DFT results

DFT (r2SCAN) predicts that trigonal V5Mo (space group P-3m1, trigonal) has an ε′(633 nm) of 0.41 and an optical dielectric constant (imaginary part, 633 nm) of 25.

DFT (r2SCAN) gives tetragonal Sc4TiAl3 (space group P4/mmm, tetragonal) a stiffness matrix element C11 of 170 GPa, a stiffness matrix element C12 of 1.5 GPa, a stiffness matrix element C13 of 66.5 GPa, a stiffness matrix element C33 of 109 GPa, a stiffness matrix element C44 of 85.9 GPa and a stiffness matrix element C66 of 23.9 GPa.